DFT results

## Hf4TiN5 (I4/mmm)
DFT (PBEsol) results
volume of the unit cell (20 atoms): 221.2 Å³

## VW3Cr4 (P4/mmm, tetragonal)
SevenNet-l3i5 (machine-learned potential) results
cell volume V (Z = 1): 105.7 Å³

## SrCaOsH6 (F-43m)
DFT (r2SCAN) results
volume of the conventional unit cell: 411.0 Å³
number of atoms in the cell: 36

## CuTe (F-43m, cubic)
DFT (r2SCAN) results
cell volume: 199.2 Å³
number of formula units Z: 4

## TaTiNb4Si4 (P4/m, tetragonal)
DFT (r2SCAN) results
unit cell volume (Z = 1): 156.5 Å³
volume per atom: 15.65 Å³

## NiCuSi (P6_3/mmc, hexagonal)
DFT (r2SCAN) results
cell volume V (6 atoms): 67.14 Å³

## Ru2ZrIn (Fm-3m, cubic)
DFT (PBE) results
unit cell volume (16 atoms): 273.1 Å³

## CdAu5 (F-43m, cubic)
DFT (r2SCAN) results
unit-cell volume: 461.1 Å³
number of formula units Z: 4